First-principles data

r2SCAN+rVV10 gives monoclinic Na2Cu2PuTe4 [C2/m] a magnitude of ms(Pu) with SOC of 4.48 Bohr magnetons.
DFT-r2SCAN gives the trigonal YIr2O6(10-11) surface [P-31m] a surface energy γ of 1.26 J m-2.